RhAuS₂ in No. 166 by r2SCAN -> calculated least direct gap 1.38 eV, calculated band gap with spin-orbit coupling 0.89 eV
HgY₂I₆ in No. 162 by HSE06 -> calculated least direct gap 2.95 eV, calculated band gap with spin-orbit coupling 2.49 eV, calculated least direct gap with spin-orbit coupling 2.93 eV
Hf₂N₂Te in No. 71 by HSE06 -> calculated least direct gap 1.65 eV, calculated band gap with spin-orbit coupling 1.55 eV, calculated least direct gap with spin-orbit coupling 1.62 eV
alpha-copper pyrophosphate in No. 15 by HSE06 -> calculated least direct gap 4.33 eV